DFT results

| crystal | symmetry | functional | result | experiment |
|---|---|---|---|---|
| β-mercury(I) molybdate | - | r²SCAN+rVV10 | calculated density 7.67 g/cm^3; E_compound − E_competing phases 20 meV/atom; cohesive energy per atom 4.08 eV/atom | - |
| CsRaCl3 | Pnma | r²SCAN+rVV10 | calculated density 4.23 g/cm^3; E_compound − E_competing phases 41 meV/atom; cohesive energy per atom 3.95 eV/atom | - |
| orthorhombic Cs₂SnI₂Br₄ | #44 | r²SCAN+rVV10 | calculated density 4.64 g/cm^3; E_compound − E_competing phases 12 meV/atom; cohesive energy per atom 2.86 eV/atom | - |
| ZnGa2TiN4 | Pc | r2SCAN meta-GGA | calculated density 5.48 g/cm^3; E_compound − E_competing phases 29 meV/atom; cohesive energy per atom 4.70 eV/atom | - |
| wurtz-kesterite Ag₂FeSiS₄ | - | r2SCAN meta-GGA | calculated density 4.26 g/cm^3; E_compound − E_competing phases 6 meV/atom; cohesive energy per atom 3.86 eV/atom | Ag2FeSiS4 (monoclinic): density = 4.242 g/cm³ (single crystal, calculated from X-ray cell) |
| tetragonal Ba₂AgTeO₆ | #87 | r2SCAN meta-GGA | calculated density 6.82 g/cm^3; cohesive energy per atom 4.51 eV/atom | - |
| Co2PtCu | P-3m1 | r2SCAN meta-GGA | calculated density 12.81 g/cm^3; E_compound − E_competing phases 25 meV/atom; cohesive energy per atom 4.86 eV/atom; density of states at the Fermi energy 0.57 per eV per atom | - |
| rhombohedral intermetallic Ni₄Al₃ | #148 | r2SCAN meta-GGA | calculated density 6.50 g/cm^3; E_compound − E_competing phases 20 meV/atom; cohesive energy per atom 4.79 eV/atom; density of states at the Fermi energy 0.54 per eV per atom | - |